When rhombohedral As₃In₄P (R3m, #160) is calculated with PET-OMat-S (machine-learned potential), the conventional cell volume (hexagonal axes) is 692.1 Å³, the number of formula units Z is 3 and the volume per atom is 28.84 Å³.

When orthorhombic B₄BeNp (Pbam, #55) is calculated with r2SCAN, the volume of the unit cell is 228.2 Å³ and the number of atoms in the cell is 24.

We ran LDA on Tl3BiSe4 (I4/mmm) and found that its unit cell volume (Z = 2) is 424.3 Å³.

We ran PET-MAD-S 1.6 (machine-learned potential) on orthorhombic N₂TiZr₃ (Amm2, #38) and found that its unit cell volume is 181.9 Å³ and its number of formula units Z is 2.

We ran PBE on orthorhombic lutetium tellurate (P2₁2₁2, #18) and found that its unit cell volume is 244.6 Å³ and its number of atoms in the cell is 18.

We ran HSE12s on hexagonal NiP₂W (P6₃/mmc, #194) and found that its unit cell volume (8 atoms) is 105.3 Å³ and its volume per atom is 13.16 Å³.

When monoclinic AuGeSnTe₃ (P2₁/m, #11) is calculated with r²SCAN+rVV10, the volume of the unit cell (Z = 2) is 331.9 Å³.

When hexagonal GeNb (P6₃/mmc, #194) is calculated with LDA, the unit cell volume (Z = 2) is 69.26 Å³.

We ran PBEsol on trigonal Co₂Ni₉Pt (P3̄m1, #164) and found that its cell volume (Z = 1) is 130.4 Å³.

When trigonal CsMoO₈WY (P3m1, #156) is calculated with RPBE, the unit cell volume (Z = 1) is 293.6 Å³ and the volume per atom is 24.47 Å³.

We ran r2SCAN on cubic F₆SnZr (Fm3̄m, #225) and found that its conventional cell volume is 688.3 Å³ and its number of formula units Z is 4.

We ran r2SCAN on tetragonal Ga₃Ru (P4₂/mnm, #136) and found that its volume of the conventional unit cell is 280.8 Å³ and its number of atoms in the cell is 16.